Simulation summary

With DFT-r2SCAN, we obtain for NaLi<sub>4</sub>F<sub>6</sub> (space group Cmcm) a Li–F nearest-neighbor distance of 1.91 Å and a Na–F nearest-neighbor distance of 2.24 Å.
Calculations on Rb2KNaI4 (space group P2/m) with r²SCAN+rVV10 shifted to the HSE06 gap yield a threshold energy for direct absorption of 1 per micrometer of 4.79 eV, a calculated excess of the optical onset over the energy gap of 0.02 eV, a threshold energy for direct absorption of 10 per micrometer of 5.65 eV, a direct optical absorption coefficient α at λ = 589 nm of 0.00 per μm and a theoretical maximum power conversion efficiency of a 0.5 μm thick solar cell from direct absorption of 0.0 %.